Calculated properties

crystal; symmetry; method; remark; result
NaCuCl2; No. 123; PET-OMat-S (machine-learned potential); -; unit-cell volume (Z = 1) 77.31 Å³
GaSb; Cmcm; DFT (r2SCAN); doubtful: it relaxed to a cell whose proportions differ from the given one's by over 8%; "unit-cell volume 200.7 Å³; number of atoms in the cell 8; volume per atom 25.09 Å³"
GaAl4NAs4; Imm2; DFT (PBEsol); -; "unit-cell volume (20 atoms) 399.6 Å³; volume per atom 19.98 Å³"
InS; No. 139; DFT (r2SCAN); -; "unit-cell volume 178.9 Å³; number of atoms in the cell 8"
WMo; No. 65; DFT-LDA; -; "unit-cell volume 183.1 Å³; number of formula units Z 6; volume per atom 15.26 Å³"
TmAu3; No. 59; DFT (r2SCAN); -; unit-cell volume (8 atoms) 153.3 Å³
Co; No. 223; DFT (PBEsol); -; "unit-cell volume (8 atoms) 84.70 Å³; volume per atom 10.59 Å³"
Ag3Sb; Pmm2; DFT (PBE); -; "unit-cell volume 80.51 Å³; number of atoms in the cell 4"
CaAuGaAl2; No. 107; DFT (PBEsol); -; unit-cell volume (10 atoms) 194.7 Å³
InSb3STe3Se2; Cm; r2SCAN+D3(BJ)-ATM; -; "unit-cell volume 599.0 Å³; number of formula units Z 2"
BaGa2GeSe6; No. 1; hybrid DFT (HSE06); -; unit-cell volume (10 atoms) 276.4 Å³
CdI2-type PdTe2; -; rev-vdW-DF2; -; "unit-cell volume (3 atoms) 74.16 Å³; volume per atom 24.72 Å³"
MgCd5SeTe5; P3m1; DFT (r2SCAN); -; "unit-cell volume 405.1 Å³; number of atoms in the cell 12"
Cs4BaSr3As2Sb2; Fmm2; DFT (PBEsol); -; "unit-cell volume 2112 Å³; number of atoms in the cell 48"
TaGaSb; No. 129; DFT (r2SCAN); -; "unit-cell volume (Z = 2) 114.7 Å³; volume per atom 19.11 Å³"
Pd2SnGe; P21/m; DFT (r2SCAN); -; "unit-cell volume 143.2 Å³; number of formula units Z 2"
BaAgF6; No. 2; DFT (r2SCAN); -; "unit-cell volume (8 atoms) 115.4 Å³; volume per atom 14.43 Å³"
ordered Hf0.5Ti0.5O2; No. 13; hybrid DFT (HSE06); -; "unit-cell volume 132.4 Å³; number of atoms in the cell 12"
Na2TlSbSe4; No. 121; hybrid DFT (HSE06); -; "unit-cell volume 501.2 Å³; number of formula units Z 2"
NbCo2B4; No. 71; HISS; -; "unit-cell volume (Z = 2) 113.8 Å³; volume per atom 8.125 Å³"
Na3Y2NpSe6; No. 12; r2SCAN+rVV10; -; "unit-cell volume 615.6 Å³; number of formula units Z 2; volume per atom 25.65 Å³"
LaNaOSe; No. 129; DFT (PBEsol); -; unit-cell volume (Z = 2) 165.4 Å³
Ho2SeS2; No. 70; hybrid DFT (HSE06); -; unit-cell volume (80 atoms) 2124 Å³
Ti3Co2Al3; No. 189; DFT (r2SCAN); -; unit-cell volume (8 atoms) 115.7 Å³